CsRb₃Au₄ (Im3̄m) | LDA | cell volume (16 atoms): 493.4 Å³ | volume per atom: 30.84 Å³
CaCuGa₃ (F222) | HSE06 | cell volume (20 atoms): 375.6 Å³